Formula & Space group & Theory & Result \\
\hline
GaAlB2N4 & Pm & DFT-PBEsol & cell volume V 65.63 Å³; number of formula units Z 1 \\
tetragonal zircon BiVO4 & I41/amd & SevenNet-l3i5 (machine-learned potential) & unit-cell volume 356.1 Å³; number of formula units Z 4; volume per atom 14.84 Å³ \\
KV$_{4}$O$_{10}$ & No. 63 & SCAN & unit cell volume (Z = 4) 787.2 Å³; volume per atom 13.12 Å³ \\
GaBP$_{2}$ & No. 156 & DFT-PBE & unit cell volume 64.10 Å³; number of formula units Z 1 \\
CaPd$_{2}$As$_{2}$ & No. 139 & MACE-MPA-0 (machine-learned potential) & volume of the unit cell (Z = 2) 193.9 Å³ \\
CsLiBr$_{2}$ & No. 129 & DFT-HSE06 & unit cell volume 271.3 Å³; number of formula units Z 2 \\
Ba2HgO2Cl2 & C2/m & DFT-PBEsol & unit cell volume (14 atoms) 336.1 Å³ \\
La$_{2}$PbGeO$_{6}$ & No. 87 & MACE-MPA-0 (machine-learned potential) & volume of the conventional unit cell (20 atoms) 292.4 Å³; volume per atom 14.62 Å³ \\
Sr$_{3}$PdGa$_{3}$Ge$_{2}$ & No. 189 & DFT-r2SCAN & conventional cell volume 207.4 Å³; number of atoms in the cell 9 \\
Ge$_{5}$C$_{3}$ & No. 215 & SCAN & volume of the conventional unit cell 116.3 Å³; number of atoms in the cell 8; volume per atom 14.54 Å³ \\
HgSnF$_{6}$ & No. 148 & optB86b-vdW & volume of the unit cell (hexagonal axes, 24 atoms) 361.9 Å³; volume per atom 15.08 Å³ \\
Y$_{3}$AuAg$_{2}$ & No. 164 & DFT (LDA) & unit-cell volume 132.0 Å³; number of atoms in the cell 6; volume per atom 22.01 Å³ \\